Calculated properties

## WPtAg (space group P2/m, #10)
r²SCAN results
formation energy per atom: -0.01 eV/atom

## ZrTa2AlC2 (space group P63/mmc, #194)
r²SCAN results
elastic stiffness C11: 403 GPa
elastic stiffness C12: 107 GPa
elastic stiffness C13: 126 GPa
elastic stiffness C33: 358 GPa
elastic stiffness C44: 166 GPa